formula & space group & theory & result \\
\hline
La6SnP2Te3 & C2/m & r2SCAN+rVV10 & Sn 5p-band center vs. EF (occupied states) -1.23 eV; n(P 3p) per atom summed over filled states 3.8; P 3p-band center vs. EF (occupied states) -2.58 eV; n(Te 5s) per atom summed over filled states 1.6; Te 5s-band center vs. EF (occupied states) -11.79 eV; n(Te 5p) per atom summed over filled states 4.4 \\
Y8GeTe4S3 & R-3m & r2SCAN+rVV10 & Te 5s-band center vs. EF (occupied states) -12.47 eV; n(Te 5p) per atom summed over filled states 4.6; Te 5p-band center vs. EF (occupied states) -4.07 eV; n(S 3p) per atom summed over filled states 4.6; S 3p-band center vs. EF (occupied states) -5.52 eV \\